hexagonal Al2Ba5Ga3Sn (P-6m2, No. 187) by DFT-r2SCAN => principal component of the electric field gradient at the gallium site 1.02 ×10²¹ V/m², EFG asymmetry (Ga) 0.82, magnitude of CQ(Ga) 4.21 MHz, highest-frequency Ga NQR line 2.33 MHz, principal component of the electric field gradient at the aluminum site 0.88 ×10²¹ V/m², EFG asymmetry (Al) 0.00
La2ScAu2 (P4/mbm) by DFT-r2SCAN => principal component of the electric field gradient at the lanthanum site 1.81 ×10²¹ V/m², magnitude of CQ(La) 8.99 MHz, highest-frequency La NQR line 1.88 MHz, principal component of the electric field gradient at the scandium site 1.05 ×10²¹ V/m², EFG asymmetry (Sc) 0.00
perovskite CuO3Se (Pnma, No. 62) by DFT-r2SCAN => principal component of the electric field gradient at the copper site -11.8 ×10²¹ V/m², EFG asymmetry (Cu) 0.05, magnitude of CQ(Cu) 62.9 MHz, highest-frequency Cu NQR line 31.5 MHz, principal component of the electric field gradient at the selenium site -36.5 ×10²¹ V/m², EFG asymmetry (Se) 0.02
tetragonal AuSi2Ti2 (P4/mbm, No. 127) by DFT-r2SCAN => principal component of the electric field gradient at the titanium site 2.75 ×10²¹ V/m², EFG asymmetry (Ti) 0.38, magnitude of CQ(Ti) 16.4 MHz, highest-frequency Ti NQR line 3.47 MHz, principal component of the electric field gradient at the silicon site -2.74 ×10²¹ V/m²
Sc6P2S (P21/c) by DFT-r2SCAN => principal component of the electric field gradient at the phosphorus site 2.16 ×10²¹ V/m², EFG asymmetry (P) 0.77, principal component of the electric field gradient at the sulfur site -1.96 ×10²¹ V/m², EFG asymmetry (S) 0.95, magnitude of CQ(S) 3.30 MHz, highest-frequency S NQR line 1.88 MHz
monoclinic Ag4SSe2 (C2/m, No. 12) by DFT-r2SCAN => principal component of the electric field gradient at the selenium site 42.5 ×10²¹ V/m², EFG asymmetry (Se) 0.04, principal component of the electric field gradient at the sulfur site -4.67 ×10²¹ V/m², EFG asymmetry (S) 0.19, magnitude of CQ(S) 7.84 MHz, highest-frequency S NQR line 3.94 MHz
hexagonal AuCePb (P6_3/mmc, No. 194) by DFT-r2SCAN => principal component of the electric field gradient at the lead site -10.3 ×10²¹ V/m², EFG asymmetry (Pb) 0.02
rhombohedral Au4LaY3 (R-3m, No. 166) by DFT-r2SCAN => principal component of the electric field gradient at the lanthanum site -1.76 ×10²¹ V/m², EFG asymmetry (La) 0.00, magnitude of CQ(La) 8.74 MHz, highest-frequency La NQR line 1.87 MHz
monoclinic Ba3In2Si4 (C2/m, No. 12) by DFT-r2SCAN => principal component of the electric field gradient at the indium site 8.42 ×10²¹ V/m², EFG asymmetry (In) 0.90, magnitude of CQ(In) 157 MHz, highest-frequency In NQR line 24.4 MHz
tetragonal Cu2NiSi (P4/mmm, No. 123) by DFT-r2SCAN => principal component of the electric field gradient at the copper site -4.41 ×10²¹ V/m², EFG asymmetry (Cu) 0.32, magnitude of CQ(Cu) 23.4 MHz, highest-frequency Cu NQR line 11.9 MHz, principal component of the electric field gradient at the nickel site -5.54 ×10²¹ V/m², EFG asymmetry (Ni) 0.00
monoclinic NiPd2Se4 (C2/m, No. 12) by DFT-r2SCAN => principal component of the electric field gradient at the nickel site 2.90 ×10²¹ V/m², EFG asymmetry (Ni) 0.92, magnitude of CQ(Ni) 11.4 MHz, highest-frequency Ni NQR line 6.45 MHz
orthorhombic CaNaO4Ta (Cmcm, No. 63) by DFT-r2SCAN => principal component of the electric field gradient at the sodium site -2.12 ×10²¹ V/m², EFG asymmetry (Na) 0.45, magnitude of CQ(Na) 5.33 MHz, highest-frequency Na NQR line 2.76 MHz, principal component of the electric field gradient at the calcium site -2.04 ×10²¹ V/m², EFG asymmetry (Ca) 0.89
monoclinic AuBr5Tl2 (C2/m, No. 12) by r2SCAN+rVV10 => principal component of the electric field gradient at the thallium site -6.79 ×10²¹ V/m²
BaNi6Al12 (R-3m) by DFT-r2SCAN => principal component of the electric field gradient at the barium site 6.09 ×10²¹ V/m², EFG asymmetry (Ba) 0.00, magnitude of CQ(Ba) 34.7 MHz, highest-frequency Ba NQR line 17.4 MHz, principal component of the electric field gradient at the nickel site -0.80 ×10²¹ V/m², EFG asymmetry (Ni) 0.64
tetragonal BInTi2Zr (P4/mmm, No. 123) by DFT-r2SCAN => principal component of the electric field gradient at the boron site 0.16 ×10²¹ V/m², EFG asymmetry (B) 0.30, magnitude of CQ(B) 0.156 MHz, highest-frequency B NQR line 0.079 MHz
Ba2SbS3 (Immm) by r2SCAN+rVV10 => principal component of the electric field gradient at the barium site 3.82 ×10²¹ V/m², EFG asymmetry (Ba) 0.13, magnitude of CQ(Ba) 21.8 MHz, highest-frequency Ba NQR line 10.9 MHz, principal component of the electric field gradient at the antimony site -28.0 ×10²¹ V/m², EFG asymmetry (Sb) 0.33
W5Mn (Cmmm) by DFT-r2SCAN => principal component of the electric field gradient at the manganese site 0.03 ×10²¹ V/m²
trigonal As2CaNi2Y (P-3m1, No. 164) by DFT-r2SCAN => principal component of the electric field gradient at the calcium site -0.83 ×10²¹ V/m², EFG asymmetry (Ca) 0.00, magnitude of CQ(Ca) 0.818 MHz, highest-frequency Ca NQR line 0.175 MHz, principal component of the electric field gradient at the yttrium site -1.29 ×10²¹ V/m², EFG asymmetry (Y) 0.00
hexagonal Ga6Mg2Sc (P6/mmm, No. 191) by DFT-r2SCAN => principal component of the electric field gradient at the scandium site -1.85 ×10²¹ V/m², EFG asymmetry (Sc) 0.00, magnitude of CQ(Sc) 9.82 MHz, highest-frequency Sc NQR line 2.11 MHz, principal component of the electric field gradient at the magnesium site -0.38 ×10²¹ V/m², EFG asymmetry (Mg) 0.00
cubic Cu3Hf4O12Sr (Im-3, No. 204) by r2SCAN+U => principal component of the electric field gradient at the strontium site 0.00 ×10²¹ V/m², principal component of the electric field gradient at the copper site -11.2 ×10²¹ V/m², EFG asymmetry (Cu) 0.18, magnitude of CQ(Cu) 59.3 MHz, highest-frequency Cu NQR line 29.8 MHz, principal component of the electric field gradient at the hafnium site -0.76 ×10²¹ V/m²
tetragonal GaNSc2Ti (P4/mmm, No. 123) by DFT-r2SCAN => principal component of the electric field gradient at the nitrogen site -1.14 ×10²¹ V/m², EFG asymmetry (N) 0.00, magnitude of CQ(N) 0.564 MHz, highest-frequency N NQR line 0.423 MHz
monoclinic HfSeTe (C2/m, No. 12) by r2SCAN+rVV10 => principal component of the electric field gradient at the selenium site 1.51 ×10²¹ V/m², EFG asymmetry (Se) 0.38
HgNb2O6 (C2/m) by DFT-r2SCAN => principal component of the electric field gradient at the niobium site -4.20 ×10²¹ V/m², EFG asymmetry (Nb) 0.52, magnitude of CQ(Nb) 32.5 MHz, highest-frequency Nb NQR line 5.29 MHz
rhombohedral Ga2PtSc4Zn (R-3m, No. 166) by DFT-r2SCAN => principal component of the electric field gradient at the zinc site -0.72 ×10²¹ V/m², EFG asymmetry (Zn) 0.00, magnitude of CQ(Zn) 2.13 MHz, highest-frequency Zn NQR line 0.639 MHz, principal component of the electric field gradient at the gallium site 0.13 ×10²¹ V/m², EFG asymmetry (Ga) 0.00
tetragonal AuMo2Ta3 (P4/mmm, No. 123) by DFT-r2SCAN => principal component of the electric field gradient at the molybdenum site 3.19 ×10²¹ V/m², EFG asymmetry (Mo) 0.00, magnitude of CQ(Mo) 1.70 MHz, highest-frequency Mo NQR line 0.509 MHz
monoclinic CoRh2Te6 (C2/m, No. 12) by r2SCAN+rVV10 => principal component of the electric field gradient at the cobalt site 1.84 ×10²¹ V/m², EFG asymmetry (Co) 0.37, magnitude of CQ(Co) 18.7 MHz, highest-frequency Co NQR line 3.94 MHz, principal component of the electric field gradient at the rhodium site 1.55 ×10²¹ V/m², EFG asymmetry (Rh) 0.54
beta-K2Te2 by r2SCAN+rVV10 => principal component of the electric field gradient at the tellurium site 84.5 ×10²¹ V/m², EFG asymmetry (Te) 0.00
monoclinic AmO4Sb (P2_1/c, No. 14) by DFT-r2SCAN => principal component of the electric field gradient at the antimony site 5.72 ×10²¹ V/m², EFG asymmetry (Sb) 0.17, magnitude of CQ(Sb) 75.1 MHz, highest-frequency Sb NQR line 22.4 MHz
monoclinic Rh2SnY2 (C2/c, No. 15) by DFT-r2SCAN => principal component of the electric field gradient at the yttrium site 5.35 ×10²¹ V/m², EFG asymmetry (Y) 0.89, principal component of the electric field gradient at the rhodium site 10.2 ×10²¹ V/m², EFG asymmetry (Rh) 0.73, principal component of the electric field gradient at the tin site -7.51 ×10²¹ V/m², EFG asymmetry (Sn) 0.38
monoclinic Fe2ZnZr8 (C2/m, No. 12) by DFT-r2SCAN => principal component of the electric field gradient at the iron site 3.73 ×10²¹ V/m², EFG asymmetry (Fe) 0.81, principal component of the electric field gradient at the zinc site 2.12 ×10²¹ V/m², EFG asymmetry (Zn) 0.69, magnitude of CQ(Zn) 6.26 MHz, highest-frequency Zn NQR line 1.74 MHz
monoclinic PaRb2Sc2Te6 (C2/m, No. 12) by r2SCAN+rVV10 => principal component of the electric field gradient at the rubidium site -3.69 ×10²¹ V/m², EFG asymmetry (Rb) 0.15, magnitude of CQ(Rb) 11.9 MHz, highest-frequency Rb NQR line 5.98 MHz, principal component of the electric field gradient at the scandium site -0.30 ×10²¹ V/m², EFG asymmetry (Sc) 0.20
hexagonal Co3Ni3Pt (P6_3/m, No. 176) by DFT-r2SCAN => principal component of the electric field gradient at the cobalt site -1.89 ×10²¹ V/m², EFG asymmetry (Co) 0.53, magnitude of CQ(Co) 19.2 MHz, highest-frequency Co NQR line 3.99 MHz, principal component of the electric field gradient at the nickel site -1.32 ×10²¹ V/m²